Computed values

With r2SCAN meta-GGA, we obtain for LaAg3Ga3 (space group P21/m) a resistivity times mean free path along worst axis of 33.7 ×10⁻¹⁶ Ω m². With r2SCAN meta-GGA, we obtain for SrRh2Cu4 (space group I4/mmm, #139) a magnetisation of 0.13 T and a spin polarisation at Fermi level of 4 %. Calculations on AgCrTeO6 (space group Cc, #9) with r2SCAN meta-GGA yield a field gradient Vzz (Te) of 4.87 ×10²¹ V/m² and a field gradient's asymmetry (Te) of 0.34. Calculations on Rb2AgSb (space group Cmcm, #63) (temp. 300 K) with r²SCAN+rVV10 yield a cubic forces at classical thermal displacements percent of harmonic of 26, a four phonon percent of heat carrying phonons scattering of 21 and a tunnelling percent of conductivity of 13.